At the r2SCAN meta-GGA level, downeyite (SeO2) shows a net spin moment of 0.00 Bohr magnetons per atom.

According to r2SCAN meta-GGA, LiHF2 in R-3m has a square root of the per-axis mean-square displacement (MSD) of Li at 298 K of 0.136 Å, a square root of the per-axis mean-square displacement (MSD) of H at 298 K of 0.154 Å and a square root of the per-axis mean-square displacement (MSD) of F at 298 K of 0.126 Å.

According to r2SCAN+U shifted to the HSE06 gap, Na2CeCrF8 in P-1 has a static refractive index n(0) of 1.48, a high-frequency dielectric constant ε∞ of 2.19, an index of refraction at 589 nm of 1.49, a zero-frequency electronic birefringence Δn(0) of 0.062, a birefringence Δn at 589 nm of 0.064 and an Abbe value of 67.

At the r2SCAN meta-GGA level, IrAsS in Pca21 shows a formation energy of -0.70 eV/atom.

At the PBEsol+DMFT level, a (010)-oriented Fe4Co surface in Fmmm (4.0 Å film) shows a largest long-lived d-shell local moment in the paramagnetic state of 2.323 Bohr magnetons and a highest instantaneous on-site magnetic moment of the d electrons of 2.643 Bohr magnetons.

According to GGA-PBEsol, ordered Ga0.5Al0.5N in Pmmn (+1.5% shear strain between [010] and [001]) has a theoretical lowest direct band-gap energy E_dir of 2.299 eV.

At the PET-OMat-S (machine-learned potential) level, PbZn3Se2Te2 in R3m shows a min. optical phonon freq. at Γ (imag. as negative) of 10.02 cm^-1.

At the r2SCAN meta-GGA level, MgZrRuIr in F-43m (remark: metallic, and in good metals electrons carry most of the heat) shows a ratio of bulk modulus to shear modulus of 2.20, a speed of longitudinal sound waves of 5.21 km/s, a transverse elastic wave velocity vt of 2.77 km/s, an average acoustic velocity of 3.10 km/s, a θ_Debye of 365 K and a κ_min of 0.94 W/mK.